First-principles data

When Ga2AlSbN2As2 (P3m1, no. 156) is calculated with RPBE+D3, the unit-cell volume (8 atoms) is 143.6 Å³.

When Co3Ni5Si4 (P3m1) is calculated with r²SCAN, the unit-cell volume is 127.8 Å³ and the number of atoms in the cell is 12.

We ran MACE-MPA-0 (machine-learned potential) on VRuPdSi3 (Pmm2, no. 25) and found that its unit-cell volume is 95.58 Å³ and its number of formula units Z is 1.

We ran optB88-vdW on AgIn3 (P-6m2) and found that its unit-cell volume is 100.5 Å³ and its number of formula units Z is 1.

We ran r2SCAN+rVV10 on In2GaAl14Sb17 (Cm, no. 8) and found that its unit-cell volume is 2022 Å³ and its number of atoms in the cell is 68.

We ran PET-OMat-S (machine-learned potential) on Cd3Zn4Te7 (R3m) and found that its unit-cell volume (hexagonal axes, 42 atoms) is 1360 Å³ and its volume per atom is 32.38 Å³.

We ran r2SCAN+SOC on La2Rh3Zn (R-3m, no. 166) and found that its unit-cell volume (hexagonal axes) is 340.4 Å³ and its number of atoms in the cell is 18.

When Ti2NbP (Cmcm, no. 63) is calculated with r2SCAN+D3(BJ), the unit-cell volume is 244.3 Å³ and the number of formula units Z is 4.

When Cs3PdClF4 (Cmcm, no. 63) is calculated with r2SCAN+rVV10, the unit-cell volume is 981.7 Å³ and the number of atoms in the cell is 36.

When KCu(HSeO3)2Cl (P2/c, no. 13) is calculated with r2SCAN+U, the unit-cell volume is 379.3 Å³ and the number of atoms in the cell is 26.

We ran LDA on La (P63/m) and found that its unit-cell volume is 65.17 Å³ and its number of atoms in the cell is 2.

When Ni4VSi3 (Cmm2, no. 35) is calculated with PBEsol, the unit-cell volume is 179.8 Å³, the number of formula units Z is 2 and the volume per atom is 11.24 Å³.